DFT results

LDA predicts that fcc Pb has a mean coefficient of linear thermal expansion at T = 300 K of 22.48 ppm/K, a macroscopic Grüneisen parameter at 300 K of 2.443, a heat capacity C$_p$ at 300 K of 26.40 J/(mol K) and an entropy at 298.15 K of 61.56 J/(mol K). Measurements on it find a linear thermal expansion coefficient of 29 10⁻⁶/K (fcc, 273 to 373 K), a Grüneisen parameter of 2.73 (298 K, from thermal expansion data), a heat capacity of 26.7 J/(mol K) and a standard entropy of 64.81 J/(mol K) (cubic, 298 K).
r²SCAN gives ZrSn$_2$ (Fddd, orthorhombic) an energy above hull (E$_{hull}$) of 0.0 meV per atom, a cohesive energy E$_c$ of 4.51 eV atom⁻¹, a density of states at the Fermi level of 0.34 per eV per atom, a bare linear specific-heat coefficient γ$_b$ of 2.37 mJ/(mol K²), a ρ$_{calc}$ of 7.98 g cm⁻³ and a ΔE$_f$ with SOC of -0.435 eV atom⁻¹.
PBEsol+DMFT gives 1T''-VTe$_2$ a Sommerfeld coefficient γ of 13.203 mJ/(mol K²).
r²SCAN predicts that AgPdV$_2$S$_4$ (P$\bar{3}$m1, trigonal) has an energy above hull (E$_{hull}$) of 78 meV per atom, a cohesive energy E$_c$ of 4.33 eV atom⁻¹, a density of states at the Fermi level of 0.44 per eV per atom, a bare linear specific-heat coefficient γ$_b$ of 8.32 mJ/(mol K²) and a ρ$_{calc}$ of 5.54 g cm⁻³.
r²SCAN predicts that PtCrRhO$_6$ (P$\bar{3}$1c, trigonal) has an energy above hull (E$_{hull}$) of 85 meV per atom, a cohesive energy E$_c$ of 4.69 eV atom⁻¹, a density of states at the Fermi level of 0.53 per eV per atom, a bare linear specific-heat coefficient γ$_b$ of 11.34 mJ/(mol K²), a ρ$_{calc}$ of 8.20 g cm⁻³ and a ΔE$_f$ with SOC of -1.184 eV atom⁻¹.
PBEsol+DMFT gives a (001)-oriented surface of CaCo$_4$In$_6$ (I$\bar{4}$2m, tetragonal) (4.8 Å film) a Sommerfeld coefficient γ of 61.70 mJ/(mol K²).
r²SCAN gives TiV$_2$ (P6$_3$/mmc, hexagonal) an energy above hull (E$_{hull}$) of 95 meV per atom, a cohesive energy E$_c$ of 4.60 eV atom⁻¹, a density of states at the Fermi level of 1.42 per eV per atom, a bare linear specific-heat coefficient γ$_b$ of 10.02 mJ/(mol K²) and a ρ$_{calc}$ of 5.56 g cm⁻³.
r²SCAN gives Ag$_6$AuZn$_5$ (Immm, orthorhombic) an energy above hull (E$_{hull}$) of 34 meV per atom, a cohesive energy E$_c$ of 2.38 eV atom⁻¹, a density of states at the Fermi level of 0.27 per eV per atom, a bare linear specific-heat coefficient γ$_b$ of 7.6 mJ/(mol K²), a ρ$_{calc}$ of 10.22 g cm⁻³ and a ΔE$_f$ with SOC of -0.048 eV atom⁻¹.
r²SCAN predicts that Heusler Ni$_2$NbGa (Fm$\bar{3}$m, cubic) has an energy above hull (E$_{hull}$) of 40 meV per atom, a cohesive energy E$_c$ of 5.00 eV atom⁻¹, a density of states at the Fermi level of 0.52 per eV per atom, a bare linear specific-heat coefficient γ$_b$ of 4.92 mJ/(mol K²) and a ρ$_{calc}$ of 8.90 g cm⁻³. Experimentally, it has a Sommerfeld coefficient of 6.48 mJ/(mol K²) (Heusler).
PBEsol+DMFT gives a (110)-oriented surface of Pd$_5$Cu$_4$ (I4/mmm, tetragonal) (5.7 Å film) a Sommerfeld coefficient γ of 9.810 mJ/(mol K²).
r²SCAN predicts that Sr$_3$Ga$_2$O$_6$ (I4/mmm, tetragonal) has a phonon entropy S$_{ph}$(50 K) of 14 J/(mol K), a phonon entropy S$_{ph}$(100 K) of 65 J/(mol K), a phonon entropy S$_{ph}$(200 K) of 169 J/(mol K), a phonon entropy S$_{ph}$(298 K) of 254 J/(mol K), a phonon entropy S$_{ph}$(600 K) of 427 J/(mol K) and a phonon entropy S$_{ph}$(1000 K) of 562 J/(mol K).
PBEsol+DMFT predicts that Lu$_2$Ni$_2$Te (P$\bar{6}$m2, hexagonal) has a Sommerfeld coefficient γ of 11.095 mJ/(mol K²).
PBEsol+DMFT gives Hf2Ti2BiSb (I4mm) a Sommerfeld coefficient γ of 10.134 mJ/(mol K²).
r²SCAN gives Ni$_5$Pd$_2$ (Ibam, orthorhombic) an energy above hull (E$_{hull}$) of 113 meV per atom, a cohesive energy E$_c$ of 4.39 eV atom⁻¹, a density of states at the Fermi level of 1.08 per eV per atom, a bare linear specific-heat coefficient γ$_b$ of 17.85 mJ/(mol K²) and a ρ$_{calc}$ of 9.87 g cm⁻³.
r²SCAN gives YMg$_2$Zn$_{10}$ (Fmmm, orthorhombic) an energy above hull (E$_{hull}$) of 95 meV per atom, a cohesive energy E$_c$ of 1.87 eV atom⁻¹, a density of states at the Fermi level of 0.22 per eV per atom, a bare linear specific-heat coefficient γ$_b$ of 6.8 mJ/(mol K²) and a ρ$_{calc}$ of 6.20 g cm⁻³.
r²SCAN gives kusachiite (Bi$_2$CuO$_4$) a phonon entropy S$_{ph}$(50 K) of 22.4 J/(mol K), a phonon entropy S$_{ph}$(100 K) of 58.8 J/(mol K), a phonon entropy S$_{ph}$(200 K) of 126.0 J/(mol K), a phonon entropy S$_{ph}$(298 K) of 179.9 J/(mol K), a phonon entropy S$_{ph}$(600 K) of 289.8 J/(mol K) and a phonon entropy S$_{ph}$(1000 K) of 375.9 J/(mol K).
r2SCAN+DMFT at 600 K with a fixed double counting gives HfTi$_3$N (Pmn2$_1$, orthorhombic) a spectral weight on magnetic ions normalised to the total at the poorer edge of the DMFT energy gap, assigned 0 if there is no gap or a broad band sets it of 0.00 % and an electronic heat capacity coefficient by DMFT of 8.0 mJ/(mol K²).
r²SCAN gives CaZn$_2$Ga (Amm2, orthorhombic) an energy above hull (E$_{hull}$) of 44 meV per atom, a cohesive energy E$_c$ of 2.33 eV atom⁻¹, a density of states at the Fermi level of 0.32 per eV per atom, a bare linear specific-heat coefficient γ$_b$ of 2.96 mJ/(mol K²) and a ρ$_{calc}$ of 5.29 g cm⁻³.
r²SCAN gives Li$_3$AmS$_3$ (R$\bar{3}$, rhombohedral) an energy above hull (E$_{hull}$) of 32 meV per atom, a cohesive energy E$_c$ of 3.93 eV atom⁻¹, a density of states at the Fermi level of 0.21 per eV per atom, a bare linear specific-heat coefficient γ$_b$ of 3.50 mJ/(mol K²), a ρ$_{calc}$ of 4.26 g cm⁻³ and a ΔE$_f$ with SOC of -1.674 eV atom⁻¹.
r²SCAN gives Y$_8$Pd$_{24}$Al (Pm$\bar{3}$m, cubic) an energy above hull (E$_{hull}$) of 0.0 meV per atom, a cohesive energy E$_c$ of 5.01 eV atom⁻¹, a density of states at the Fermi level of 0.20 per eV per atom, a bare linear specific-heat coefficient γ$_b$ of 15.2 mJ/(mol K²) and a ρ$_{calc}$ of 9.62 g cm⁻³.
PBEsol+DMFT predicts that Ba$_2$RuZnN (P4/mmm, tetragonal) has a Sommerfeld coefficient γ of 6.290 mJ/(mol K²).
r2SCAN+U predicts that La2ZnVO6 (P21/c) has a phonon entropy S$_{ph}$(50 K) of 16 J/(mol K), a phonon entropy S$_{ph}$(100 K) of 60 J/(mol K), a phonon entropy S$_{ph}$(200 K) of 151 J/(mol K), a phonon entropy S$_{ph}$(298 K) of 225 J/(mol K), a phonon entropy S$_{ph}$(600 K) of 381 J/(mol K) and a phonon entropy S$_{ph}$(1000 K) of 504 J/(mol K).
PBEsol predicts that SrGa$_2$H$_2$ (P$\bar{3}$m1, trigonal) has a lowest optical-branch frequency at the BZ center (negative for an imaginary mode) of 113.3 cm^-1, a mean coefficient of linear thermal expansion at T = 300 K of 18.08 ppm/K, a macroscopic Grüneisen parameter at 300 K of 1.364, a heat capacity C$_p$ at 300 K of 87.25 J/(mol K) and an entropy at 298.15 K of 119.10 J/(mol K).
PBEsol+DMFT gives RuRhPt2Al4 (P4mm) a Sommerfeld coefficient γ of 6.648 mJ/(mol K²).